First-principles data

* Mg2Au2InGa in P-4m2: r2SCAN transparency bandwidth above the lowest plasmon energy 0.00 eV, width of the hyperbolic energy window 0.00 eV, CIE 1976 a,b chroma 32, perceptual lightness L* 93, a* value -10, b* 31